Calculated properties

theta-copper dialuminide
functional: r²SCAN
coefficient of thermal expansion (CTE) in the a direction at 300 K: 13.3 10⁻⁶/K
linear thermal expansion coefficient α$_b$ at 300 K: 13.3 10⁻⁶/K
c-axis CTE at 300 K: 17.5 10⁻⁶/K
measured: linear thermal expansion coefficient 16.1 10⁻⁶/K

PdNiGe (P4/nmm, no. 129)
functional: r²SCAN
coefficient of thermal expansion (CTE) in the a direction at 300 K: 12.1 10⁻⁶/K
linear thermal expansion coefficient α$_b$ at 300 K: 12.1 10⁻⁶/K
c-axis CTE at 300 K: 12.3 10⁻⁶/K